DFT results

amorphous O-Hf (33.3 at.% Hf, balance O), Re incorporated on the Hf site, averaged over sites; DFT-HSE06 (remark: this method failed its lab check; a learned potential made the glass); transition level above valence band (+3/+2) 1.33 eV; transition level below conduction band (+3/+2) 4.29 eV; transition level above valence band (+2/+1) 1.87 eV; transition level below conduction band (+2/+1) 3.75 eV; transition level above valence band (+1/0) 2.83 eV; transition level below conduction band (+1/0) 2.79 eV
zirconium(IV) oxide (ZrO2) [P42/nmc], Pd incorporated on the Zr sublattice; DD-RSH-CAM; transition level above valence band (-2/-3) 4.20 eV; transition level below conduction band (-2/-3) 2.46 eV; transition level above valence band (-3/-4) 5.12 eV; transition level below conduction band (-3/-4) 1.54 eV
Cd3BeTe4 [I-42m], interstitial Be; r2SCAN+rVV10 with HSE06 band edges (remark: further charges may be stable); transition level above valence band (+2/0) 1.56 eV; transition level below conduction band (+2/0) 0.50 eV
rhombohedral perovskite BiAlO3, Sn incorporated on the Bi sublattice; DFT-HSE06; transition level above valence band (+1/-1) 2.32 eV; transition level below conduction band (+1/-1) 1.82 eV
CdAlAsSe [R3m], Li incorporated on the Cd sublattice; r2SCAN+rVV10 with HSE06 band edges (remark: further charges may be stable); transition level above valence band (0/-1) 0.46 eV; transition level below conduction band (0/-1) 1.55 eV
B2AsP [P-4m2], As vacancy; r2SCAN with HSE06 band edges (remark: further charges may be stable); transition level above valence band (+1/0) 0.81 eV; transition level below conduction band (+1/0) 0.99 eV; transition level above valence band (0/-1) 1.80 eV; transition level below conduction band (0/-1) 0.00 eV
alpha-germanium, substitutional As paired with substitutional Bi; DFT-r2SCAN; transition level above valence band (+2/0) 0.14 eV
Cd(CH4N2S)2(SCN)2·2H2O [P-1], H vacancy, site 2i at 0.07 0.38 0.34; DFT-HSE06 (remark: further charges may be stable); transition level above valence band (+1/0) 0.69 eV; transition level below conduction band (+1/0) 4.05 eV; transition level above valence band (0/-1) 1.41 eV; transition level below conduction band (0/-1) 3.32 eV
HgCdTe2 [P3m1], interstitial H; DD-RSH-CAM; transition level above valence band (+1/0) 0.87 eV; transition level below conduction band (+1/0) 0.00 eV
BiB3O6 [Pca21], Cl on O's site, site 4a at 0.21 0.31 0.54; r2SCAN with HSE06 band edges (remark: further charges may be stable); transition level above valence band (+1/0) 4.48 eV; transition level below conduction band (+1/0) 0.89 eV
kesterite-type CZGeS, Fe incorporated on the Zn sublattice; r2SCAN with HSE06 band edges; transition level above valence band (+1/0) 0.43 eV; transition level below conduction band (+1/0) 1.47 eV; transition level above valence band (0/-1) 1.73 eV; transition level below conduction band (0/-1) 0.18 eV
hafnium titanate (HfTiO4) [P2/c], O vacancy, 4g (0.24, 0.08, 0.59); DD-RSH-CAM (remark: further charges may be stable); transition level above valence band (+2/+1) 3.80 eV; transition level below conduction band (+2/+1) 1.99 eV; transition level above valence band (+1/0) 5.26 eV; transition level below conduction band (+1/0) 0.53 eV
bixbyite In2O3 [Ia-3], interstitial Ta; DFT-HSE06; transition level above valence band (+5/+4) 1.93 eV; transition level below conduction band (+5/+4) 0.66 eV
HgCd3Te4 [P-43m], Li incorporated on the Hg sublattice; DD-RSH-CAM; transition level above valence band (0/-1) 0.04 eV; transition level below conduction band (0/-1) 1.40 eV
CuAu-I ordered InGaAs2, Sn incorporated on the In sublattice paired with the As vacancy, atomically ordered alloy; DFT-r2SCAN; transition level above valence band (+2/0) 0.32 eV
disilver dimolybdate (Ag2Mo2O7) [P-1], O vacancy, Wyckoff position 2i (0.17, 0.05, 0.67); DD-RSH-CAM (remark: further charges may be stable); transition level above valence band (+2/+1) 2.22 eV; transition level below conduction band (+2/+1) 1.85 eV; transition level above valence band (+1/0) 3.31 eV; transition level below conduction band (+1/0) 0.76 eV
arsenic dioxide (AsO2) [Pnma], F incorporated on the O sublattice, 4c site (0.41, 0.25, 0.44); DD-RSH-CAM; transition level above valence band (+1/-1) 3.92 eV; transition level below conduction band (+1/-1) 3.29 eV
2H-tungsten(IV) selenide, H incorporated on the Se sublattice; DFT-HSE06; transition level above valence band (+1/0) 0.41 eV; transition level below conduction band (+1/0) 1.11 eV; transition level above valence band (0/-1) 1.08 eV; transition level below conduction band (0/-1) 0.44 eV
Sr2O(CN2) [R-3m], Ho incorporated on the Sr sublattice; r2SCAN with HSE06 band edges (remark: further charges may be stable; 4f levels left out); transition level above valence band (+1/-1) 4.64 eV; transition level below conduction band (+1/-1) 0.28 eV
amorphous Nb2O5, Ge on Nb's site, mean over sites; DFT-r2SCAN (remark: the same calculation in HSE06 failed its lab check; a learned potential made the glass); transition level above valence band (0/-1) 0.36 eV; transition level above valence band (-1/-2) 3.17 eV; transition level above valence band (-2/-3) 3.03 eV; transition level above valence band (-1/-3) 3.10 eV
cadmium(II) selenide (CdSe) [P63mc], Se vacancy, Wyckoff position 2b at (1/3, 2/3, 0.44); DD-RSH-CAM (remark: further charges may be stable); transition level above valence band (+2/0) 1.46 eV; transition level below conduction band (+2/0) 0.60 eV
LaInS3 [Pnma], S vacancy, 4c site (0.35, 0.25, 0.51); DD-RSH-CAM (remark: further charges may be stable); transition level above valence band (+2/0) 1.58 eV; transition level below conduction band (+2/0) 0.38 eV
wurtzite GaN [P63mc], Ga on N's site; r2SCAN with HSE06 band edges (remark: further charges may be stable); transition level above valence band (+2/+1) 1.16 eV; transition level below conduction band (+2/+1) 2.04 eV
Li8N2Se [I41md], Si incorporated on the N sublattice; DFT-HSE06 (remark: further charges may be stable); transition level above valence band (+3/0) 1.47 eV; transition level below conduction band (+3/0) 1.54 eV; transition level above valence band (0/-1) 2.10 eV; transition level below conduction band (0/-1) 0.90 eV
half-Heusler yttrium palladium bismuthide, interstitial H; DFT-HSE06; transition level above valence band (0/-1) 0.00 eV; transition level below conduction band (0/-1) 0.30 eV
Mg5CdS6 [C2/m], Li incorporated on the Mg sublattice, 4g (0, 0.33, 0); DFT-HSE06; transition level above valence band (+1/-1) 0.25 eV; transition level below conduction band (+1/-1) 2.82 eV
NaTa3O8 [Ibam], antisite Ta on the Na sublattice; DFT-HSE06; transition level above valence band (+4/+3) 3.65 eV; transition level below conduction band (+4/+3) 0.58 eV
zinc-blende aluminium arsenide, Be incorporated on the Al sublattice; r2SCAN with HSE06 band edges; transition level above valence band (0/-1) 0.10 eV; transition level below conduction band (0/-1) 2.00 eV
ScAlTeO6 [P-31c], Ce incorporated on the Sc sublattice; DFT-HSE06; transition level above valence band (+1/0) 2.89 eV; transition level below conduction band (+1/0) 2.40 eV
Se2S [C2], P incorporated on the S sublattice; DFT-HSE06; transition level above valence band (0/-1) 1.00 eV; transition level below conduction band (0/-1) 1.05 eV
perovskite bismuth indate [Pna21], O vacancy, Wyckoff position 4a (0.17, 0.16, 0.23); DFT-HSE06 (remark: further charges may be stable); transition level above valence band (+2/0) 2.36 eV; transition level below conduction band (+2/0) 1.82 eV
Ba2ZnO3 [C2/c], Cl on O's site, site 8f at 0.18 0.33 0.87; r2SCAN with HSE06 band edges (remark: further charges may be stable); transition level above valence band (+1/-1) 3.93 eV; transition level below conduction band (+1/-1) 0.48 eV